DFT results

| crystal | symmetry | system | functional | remark | result |
|---|---|---|---|---|---|
| rhombohedral FeRhF$_6$ | R$\bar{3}$, no. 148 | - | BLYP | - | largest on-site spin moment 4.023 μ_B |
| InSbSiTe$_4$ | - | 2D form, cell parameters taken from InSbGeTe$_4$ | HSE06@PBE | doubtful | ionization potential (IP) 4.67 eV |
| K2CrCl6 | Fm-3m | - | HSE06 | - | maximum absolute site-projected moment within Cr spheres 2.01 μ_B |
| hexagonal Tc₂Tm | P6₃/mmc | - | r²SCAN | - | unscreened intraband plasma energy 4.20 eV; energy of the lowest-lying plasmon 10.34 eV; LSPR quality factor −ε′/ε″ (λ = 633 nm) 0.32; fraction of incident sunlight absorbed by an opaque specimen 33 %; visible light transmittance of a 10 nm film 16 %; energy width ΔE of the hyperbolic window 0.00 eV |